When trigonal Ga8TeSe4S3 (No. 156) is calculated with HSE06+D3, the volume of the unit cell is 393.0 Å³ and the number of formula units Z is 1.
We ran DFT (PBEsol) on tetragonal Zr3Zn intermetallic (No. 139) and found that its volume of the unit cell is 158.4 Å³, its number of formula units Z is 2 and its volume per atom is 19.80 Å³.
We ran MACE-MPA-0 (machine-learned potential) on Sn4PbSi3 (Amm2) and found that its volume of the unit cell (Z = 2) is 477.5 Å³.
When rhombohedral Be2NH (No. 166) is calculated with r2SCAN meta-GGA, the volume of the unit cell (hexagonal axes) is 83.76 Å³ and the number of atoms in the cell is 12.
When orthorhombic Ni5RhGe2 (nickel rhodium germanide) (No. 55) is calculated with r2SCAN meta-GGA, the volume of the unit cell is 185.4 Å³, the number of atoms in the cell is 16 and the volume per atom is 11.59 Å³.
We ran PET-OMat-S (machine-learned potential) on trigonal In3NAs2 (No. 156) and found that its volume of the unit cell (12 atoms) is 297.2 Å³.
When trigonal NiAs2O6 (No. 162) is calculated with PET-OMat-S (machine-learned potential), the volume of the unit cell is 92.01 Å³, the number of formula units Z is 1 and the volume per atom is 10.22 Å³.
When hexagonal Ca6NiCu5As6 (calcium nickel copper arsenide) (No. 189) is calculated with HSE06 hybrid DFT, the volume of the unit cell is 359.5 Å³, the number of atoms in the cell is 18 and the volume per atom is 19.97 Å³.